| Formula | Space group | Method | Result |
|---|---|---|---|
| AsCsLi2 | Pmmn, orthorhombic | r²SCAN+rVV10 | volume of the unit cell (Z = 2) 211.0 Å³ |
| F2SZr | C2/m, monoclinic | r²SCAN+rVV10 | volume of the unit cell (16 atoms) 267.5 Å³ |
| CuI | R3m, rhombohedral | PBE+D3(BJ) | volume of the unit cell (hexagonal axes, 24 atoms) 636.4 Å³; volume per atom 26.52 Å³ |
| BInP2 | P-4m2, tetragonal | PET-OMat-S (machine-learned potential) | volume of the unit cell 72.17 Å³; number of atoms in the cell 4 |